First-principles data

Formula, Space group, Functional, Remark, C11 [GPa], C12 [GPa], C44 [GPa]
Rh2AuGe, Fm-3m, r²SCAN, doubtful: the cell is unstable against strain in DFT, 245.2, 184.8, -50.09